Simulation summary

Within r²SCAN, Cr1 Ni1 V4 (P4/mmm) is found to have a modulus of the nickel nuclear quadrupole coupling e²Qq/h of 2.19 MHz and a frequency of the uppermost Ni NQR line of 1.12 MHz.

Within r²SCAN, Hf4 N4 V1 (I4/m) is found to have a modulus of the vanadium nuclear quadrupole coupling e²Qq/h of 3.91 MHz, a frequency of the uppermost V NQR line of 0.838 MHz, a zz component of the N electric-field-gradient tensor in its principal axis system of 0.81 ×10²¹ V/m², a η of the EFG at N of 0.84, a modulus of the nitrogen nuclear quadrupole coupling e²Qq/h of 0.402 MHz and a frequency of the uppermost N NQR line of 0.386 MHz.

Within r²SCAN, Mg1 N5 O2 P3 Sr1 (P2₁/c) is found to have a modulus of the magnesium nuclear quadrupole coupling e²Qq/h of 7.60 MHz and a frequency of the uppermost Mg NQR line of 2.17 MHz.

Within r²SCAN, Al3 Ca3 O14 Sb1 Si2 (P321) is found to have a modulus of the aluminum nuclear quadrupole coupling e²Qq/h of 7.45 MHz, a frequency of the uppermost Al NQR line of 2.22 MHz, a zz component of the Sb electric-field-gradient tensor in its principal axis system of -3.83 ×10²¹ V/m², a η of the EFG at Sb of 0.00, a modulus of the antimony nuclear quadrupole coupling e²Qq/h of 50.3 MHz and a frequency of the uppermost Sb NQR line of 15.1 MHz.

Within r2SCAN+rVV10, RbK2RhCl6 (Pmmn) is found to have a modulus of the potassium nuclear quadrupole coupling e²Qq/h of 1.61 MHz, a frequency of the uppermost K NQR line of 0.874 MHz, a zz component of the Rh electric-field-gradient tensor in its principal axis system of 0.49 ×10²¹ V/m² and a η of the EFG at Rh of 0.64.

Within r2SCAN+U, Cr1 Mg1 O7 P2 (P-1) is found to have a modulus of the chromium nuclear quadrupole coupling e²Qq/h of 8.17 MHz and a frequency of the uppermost Cr NQR line of 4.36 MHz.

Sr2Ru2P2N (C2/m) was studied in r²SCAN, where its modulus of the nitrogen nuclear quadrupole coupling e²Qq/h equals 0.664 MHz and its frequency of the uppermost N NQR line equals 0.627 MHz.

SrTi2F10 (C2/c) was studied in r²SCAN, where its modulus of the titanium nuclear quadrupole coupling e²Qq/h equals 15.6 MHz and its frequency of the uppermost Ti NQR line equals 3.01 MHz.

Cu2 Mo1 Ni4 (Cmmm) was studied in r²SCAN, where its modulus of the copper nuclear quadrupole coupling e²Qq/h equals 7.61 MHz and its frequency of the uppermost Cu NQR line equals 3.82 MHz.

Ag5 Al2 La1 (Immm) was studied in r²SCAN, where its modulus of the aluminum nuclear quadrupole coupling e²Qq/h equals 5.43 MHz and its frequency of the uppermost Al NQR line equals 1.49 MHz.

TiNbMn (I4mm) was studied in r²SCAN, where its modulus of the niobium nuclear quadrupole coupling e²Qq/h equals 2.52 MHz, its frequency of the uppermost Nb NQR line equals 0.420 MHz, its zz component of the Mn electric-field-gradient tensor in its principal axis system equals -0.46 ×10²¹ V/m², its η of the EFG at Mn equals 0.00, its modulus of the manganese nuclear quadrupole coupling e²Qq/h equals 3.70 MHz and its frequency of the uppermost Mn NQR line equals 1.11 MHz.

Within r²SCAN, In1 S5 Sr2 Ti1 (Cmc2₁) is found to have a modulus of the titanium nuclear quadrupole coupling e²Qq/h of 39.3 MHz and a frequency of the uppermost Ti NQR line of 8.41 MHz.

Within r²SCAN, As2 Ba1 Hf1 O8 (P-3) is found to have a modulus of the hafnium nuclear quadrupole coupling e²Qq/h of 999 MHz, a frequency of the uppermost Hf NQR line of 214 MHz, a zz component of the As electric-field-gradient tensor in its principal axis system of -7.49 ×10²¹ V/m², a η of the EFG at As of 0.00, a modulus of the arsenic nuclear quadrupole coupling e²Qq/h of 56.4 MHz and a frequency of the uppermost As NQR line of 28.2 MHz.

C1 Mg1 Mn1 Ru2 (P4/mmm) was studied in r²SCAN, where its modulus of the manganese nuclear quadrupole coupling e²Qq/h equals 80.9 MHz, its frequency of the uppermost Mn NQR line equals 23.8 MHz, its zz component of the Ru electric-field-gradient tensor in its principal axis system equals 9.73 ×10²¹ V/m², its η of the EFG at Ru equals 0.82, its modulus of the ruthenium nuclear quadrupole coupling e²Qq/h equals 108 MHz and its frequency of the uppermost Ru NQR line equals 29.5 MHz.

Ac(CN2)Cl (P21/m) was studied in r²SCAN, where its modulus of the chlorine nuclear quadrupole coupling e²Qq/h equals 3.96 MHz and its frequency of the uppermost Cl NQR line equals 2.20 MHz.

Within r²SCAN, La1 Mg2 Ru1 (Pnma) is found to have a modulus of the magnesium nuclear quadrupole coupling e²Qq/h of 10.6 MHz, a frequency of the uppermost Mg NQR line of 2.93 MHz, a zz component of the Ru electric-field-gradient tensor in its principal axis system of 14.5 ×10²¹ V/m², a η of the EFG at Ru of 0.18, a modulus of the ruthenium nuclear quadrupole coupling e²Qq/h of 161 MHz and a frequency of the uppermost Ru NQR line of 48.0 MHz.

B2 Ge1 Ir5 Zn2 (P4/mbm) was studied in r²SCAN, where its modulus of the germanium nuclear quadrupole coupling e²Qq/h equals 43.9 MHz, its frequency of the uppermost Ge NQR line equals 7.32 MHz, its zz component of the B electric-field-gradient tensor in its principal axis system equals 0.38 ×10²¹ V/m², its modulus of the boron nuclear quadrupole coupling e²Qq/h equals 0.371 MHz and its frequency of the uppermost B NQR line equals 0.194 MHz.

Eu4 K2 Na2 Nb2 O13 (C2/c) was studied in r²SCAN, where its modulus of the sodium nuclear quadrupole coupling e²Qq/h equals 1.82 MHz, its frequency of the uppermost Na NQR line equals 0.917 MHz, its zz component of the Nb electric-field-gradient tensor in its principal axis system equals 9.24 ×10²¹ V/m², its η of the EFG at Nb equals 0.82, its modulus of the niobium nuclear quadrupole coupling e²Qq/h equals 71.5 MHz and its frequency of the uppermost Nb NQR line equals 11.3 MHz.

Au1 Cu1 Pd1 (Cmcm) was studied in r²SCAN, where its modulus of the copper nuclear quadrupole coupling e²Qq/h equals 7.58 MHz and its frequency of the uppermost Cu NQR line equals 4.05 MHz.

Within r2SCAN+rVV10, In1 Mn1 Sc1 Te3 (Pnma) is found to have a modulus of the scandium nuclear quadrupole coupling e²Qq/h of 1.80 MHz, a frequency of the uppermost Sc NQR line of 0.364 MHz, a zz component of the In electric-field-gradient tensor in its principal axis system of 4.68 ×10²¹ V/m², a η of the EFG at In of 0.04, a modulus of the indium nuclear quadrupole coupling e²Qq/h of 87.4 MHz and a frequency of the uppermost In NQR line of 14.6 MHz.

Within r2SCAN+rVV10, C₁₃H₁₀BrClN₂PdS (P-1) is found to have a modulus of the bromine nuclear quadrupole coupling e²Qq/h of 244 MHz, a frequency of the uppermost Br NQR line of 125 MHz, a zz component of the Cl electric-field-gradient tensor in its principal axis system of 33.7 ×10²¹ V/m², a η of the EFG at Cl of 0.16, a modulus of the chlorine nuclear quadrupole coupling e²Qq/h of 66.7 MHz and a frequency of the uppermost Cl NQR line of 33.5 MHz.

In1 Sc1 Zr6 (P-6m2) was studied in r²SCAN, where its modulus of the indium nuclear quadrupole coupling e²Qq/h equals 30.3 MHz and its frequency of the uppermost In NQR line equals 5.05 MHz.

Within r²SCAN, O1 Sc3 Zn1 (Cmcm) is found to have a modulus of the oxygen nuclear quadrupole coupling e²Qq/h of 0.633 MHz and a frequency of the uppermost O NQR line of 0.189 MHz.

Al1 F4 K1 (P4/mbm) was studied in r²SCAN, where its modulus of the aluminum nuclear quadrupole coupling e²Qq/h equals 8.19 MHz and its frequency of the uppermost Al NQR line equals 2.46 MHz.

Br1 Ga3 I2 (Cmcm) was studied in r2SCAN+rVV10, where its modulus of the bromine nuclear quadrupole coupling e²Qq/h equals 209 MHz and its frequency of the uppermost Br NQR line equals 104 MHz.

Within r²SCAN, CsNa2NpO5 (Immm) is found to have a modulus of the sodium nuclear quadrupole coupling e²Qq/h of 3.28 MHz, a frequency of the uppermost Na NQR line of 1.69 MHz, a zz component of the Np electric-field-gradient tensor in its principal axis system of -50.6 ×10²¹ V/m² and a η of the EFG at Np of 0.07.

Ca1 Ga3 Ru2 (Cmcm) was studied in r²SCAN, where its modulus of the ruthenium nuclear quadrupole coupling e²Qq/h equals 114 MHz and its frequency of the uppermost Ru NQR line equals 34.1 MHz.

Ag6ZnSb (P-1) was studied in r²SCAN, where its modulus of the antimony nuclear quadrupole coupling e²Qq/h equals 113 MHz and its frequency of the uppermost Sb NQR line equals 33.4 MHz.

Au3 Cs1 K2 (P4/mmm) was studied in r²SCAN, where its modulus of the potassium nuclear quadrupole coupling e²Qq/h equals 1.03 MHz and its frequency of the uppermost K NQR line equals 0.513 MHz.

Within r²SCAN, Ag2 I1 O6 Y1 (R-3) is found to have a modulus of the iodine nuclear quadrupole coupling e²Qq/h of 11.7 MHz, a frequency of the uppermost I NQR line of 3.51 MHz, a zz component of the O electric-field-gradient tensor in its principal axis system of 14.1 ×10²¹ V/m², a η of the EFG at O of 0.17, a modulus of the oxygen nuclear quadrupole coupling e²Qq/h of 8.73 MHz and a frequency of the uppermost O NQR line of 2.60 MHz.

Within r²SCAN, Cu5 Ga4 Sr2 (Fmmm) is found to have a modulus of the gallium nuclear quadrupole coupling e²Qq/h of 33.0 MHz and a frequency of the uppermost Ga NQR line of 16.7 MHz.

ZrRu2RhB (P4/mmm) was studied in r²SCAN, where its modulus of the ruthenium nuclear quadrupole coupling e²Qq/h equals 74.9 MHz, its frequency of the uppermost Ru NQR line equals 20.3 MHz, its zz component of the Rh electric-field-gradient tensor in its principal axis system equals -3.10 ×10²¹ V/m², its η of the EFG at Rh equals 0.00, its zz component of the B electric-field-gradient tensor in its principal axis system equals 0.13 ×10²¹ V/m² and its η of the EFG at B equals 0.00.